* Al3BN4 [Cm]: PET-OMAD-S (machine-learned potential) volume of the unit cell (Z = 2) 148.9 Å³, volume per atom 9.308 Å³
* Pb2Mg2SSe3 [P3m1]: MS1 unit cell volume 250.9 Å³, number of atoms in the cell 8
* InAuZr [P63mc]: PET-OMAD-S (machine-learned potential) unit cell volume 121.0 Å³, number of formula units Z 2
* AlInCu2Pt2Zr2 [P-4m2]: r²SCAN unit cell volume (8 atoms) 132.6 Å³, volume per atom 16.57 Å³
* LuYSi2O7 [C2]: r²SCAN cell volume V (22 atoms) 281.0 Å³
* Eu2Hf7N11 [C2/m]: r²SCAN unit cell volume 512.4 Å³, number of formula units Z 2, volume per atom 12.81 Å³
* Ti2Cl [P-3m1]: rev-vdW-DF2 volume of the unit cell 108.3 Å³, number of atoms in the cell 6, volume per atom 18.05 Å³
* Al2SrBa2N4 [Fmmm]: r²SCAN unit cell volume 621.0 Å³, number of atoms in the cell 36
* RbKPdBr2Cl2 [P2/m]: PET-MAD-S 1.6 (machine-learned potential) unit cell volume (Z = 1) 229.6 Å³, volume per atom 32.80 Å³
* Nb3VAu2 [P1]: r²SCAN cell volume 101.3 Å³, number of atoms in the cell 6, volume per atom 16.89 Å³
* SnScN2 [P4/mmm]: PBEsol unit-cell volume (4 atoms) 49.74 Å³
* Al2CuPS2 [I-4m2]: PET-OMat-S (machine-learned potential) unit cell volume 232.8 Å³, number of formula units Z 2, volume per atom 19.40 Å³
* Ta2Ge [I4/mcm]: PBEsol unit cell volume (12 atoms) 198.0 Å³
* half-Heusler PtGdSb: r²SCAN conventional cell volume (12 atoms) 291.2 Å³
* TaLuSe4 [P2/c]: r2SCAN+D3(BJ) volume of the unit cell 288.5 Å³, number of formula units Z 2
* IrBa2O4 [I4/mmm]: PBEsol conventional cell volume (14 atoms) 211.5 Å³
* PbNaLi2 [Fm-3m]: PET-OMat-S (machine-learned potential) unit cell volume 346.9 Å³, number of formula units Z 4, volume per atom 21.68 Å³
* Sc2SbAsSe4Te2 [Pm]: LDA unit cell volume (Z = 1) 246.5 Å³, volume per atom 24.65 Å³
* TaSe2 [R-3m]: rev-vdW-DF2 cell volume (hexagonal axes, 9 atoms) 200.4 Å³
* Mo3TiS5Te3 [P3m1]: rVV10 conventional cell volume 258.0 Å³, number of atoms in the cell 12
* AsSbSeTe2 [Imm2]: PBE cell volume (Z = 4) 561.7 Å³
* ScLuSi2O7 [C2]: LDA cell volume V (22 atoms) 256.9 Å³
* Al2Ga3LiTe2Se6 [C2]: r2SCAN+rVV10 conventional cell volume (28 atoms) 718.8 Å³
* 2H-CuInO2 [P63/mmc]: r²SCAN cell volume (Z = 2) 109.4 Å³
* Sr5Bi2Te2S6 [P-3m1]: r2SCAN+rVV10 volume of the unit cell 433.2 Å³, number of atoms in the cell 15, volume per atom 28.88 Å³
* AuPd5 [P4/mmm]: HSE06 (remark: doubtful: it relaxed to a cell whose proportions differ from the given one's by over 8%) conventional cell volume (Z = 1) 92.18 Å³
* TaHfSe2Te2 [P2/m]: rVV10 cell volume V 161.6 Å³, number of formula units Z 1
* PdCoAuIn [Pmmm]: PBEsol cell volume (4 atoms) 61.54 Å³, volume per atom 15.38 Å³
* BiPdSc [P63/mmc]: r²SCAN unit cell volume 125.2 Å³, number of formula units Z 2
* zincblende HgSe: r2SCAN+rVV10 cell volume 232.0 Å³, number of formula units Z 4
* MoNbNaO6 [P21]: r2SCANh unit-cell volume 225.9 Å³, number of atoms in the cell 18, volume per atom 12.55 Å³
* ZnZr6N [R-3]: r²SCAN cell volume (hexagonal axes, Z = 3) 476.2 Å³